First-principles data

crystal & symmetry & case & theory & ΔE$_{sub}$ [eV] \\
\hline
Au$_{3}$Mg$_{2}$Sc$_{2}$Zn & No. 115 & substitutional In on the Mg site (In$_{Mg}$), on 1 of 8 sublattice sites & GGA-PBEsol & 0.2 \\